Calculated properties

At the DFT (LDA) level, rhombohedral MgSc2SnO6 (R3, rhombohedral) shows a unit cell volume (hexagonal axes) of 337.7 Å³ and a number of atoms in the cell of 30.
According to AM05, NiAs-type platinum monobismuthide (P63/mmc, hexagonal) has a conventional cell volume (Z = 2) of 90.27 Å³.
According to SevenNet-0+D3(BJ) (machine-learned potential), CaPbHf2O6 (Pmm2) has a unit-cell volume of 140.3 Å³ and a number of formula units Z of 1.
At the r2SCAN+D3 level, pyrite-type nickel diselenide shows a volume of the conventional unit cell (12 atoms) of 214.1 Å³.
At the PET-MAD-S 1.6 (machine-learned potential) level, TlPbI3 (Cmcm) shows a volume of the unit cell (20 atoms) of 844.3 Å³.
At the Stillinger-Weber (force field) level, monoclinic CdZn3S2Se2 (Pm, monoclinic) shows a unit cell volume of 180.3 Å³ and a number of formula units Z of 1.
At the DFT-r2SCAN level, Hf2TiCu4Si4 (Immm) shows a unit cell volume of 313.1 Å³, a number of atoms in the cell of 22 and a volume per atom of 14.23 Å³.
According to DFT-r2SCAN, ScRhPdBi (F-43m) has a unit cell volume (Z = 4) of 290.2 Å³.